We ran HSE06 on cubic Si(110) covered by cubic AlAs(110) and found that its valence offset (film less substrate) is -0.54 eV.
We ran r²SCAN+rVV10 with HSE06 band edges on ε-GaSe(0001) covered by X1-La2SiO5(010) and found that its valence offset (film less substrate) is -1.30 eV and its conduction offset (film less substrate) is 3.16 eV.
When monoclinic TiS3(001) covered by tetragonal SnO2(101), lattice match 3 is calculated with r²SCAN+rVV10 with HSE06 band edges, the valence offset (film less substrate) is -1.74 eV and the conduction offset (film less substrate) is 0.0219 eV.
We ran r²SCAN+rVV10 with HSE06 band edges on tetragonal ZnSiAs2(110) covered by perovskite YScO3(100) and found that its valence offset (film less substrate) is -3.19 eV and its conduction offset (film less substrate) is 1.42 eV.